Simulation summary

When a sheet of InSb2Te4 (two layers, parallel, Te over Sb) is calculated with rev-vdW-DF2, the work function φ is 4.83 eV. We ran r2SCAN meta-GGA on La2IrGa(1 0 0) surface (P21/m) and found that its work function φ is 3.05 eV. When the (111) surface of Zr6Co7Al16 (Fm-3m) (ending in 3 Al over Co4Al2) is calculated with r2SCAN meta-GGA, the work function φ is 4.46 eV. We ran r2SCAN meta-GGA on CrB-type ScGa(1 1 0) surface (Sc termination above Ga) and found that its work function φ is 2.67 eV. We ran r2SCAN meta-GGA on the (100) surface of TaNb2Mn3 (P4/mmm) (ending in 3 Mn over TaNb2) and found that its work function φ is 3.84 eV. When Sc3FeSi3(2 0 -1) surface (C2/m) (Sc termination above Sc2Si) is calculated with r2SCAN meta-GGA, the work function φ is 3.00 eV. We ran r2SCAN meta-GGA on Sc3Zr2Ni5Sn5(1 0 0) surface (Imm2) (without spin polarization) and found that its work function φ is 3.91 eV. We ran r2SCAN meta-GGA on the (001) surface of Rb3Ga2As2 (Immm) and found that its work function φ is 1.24 eV.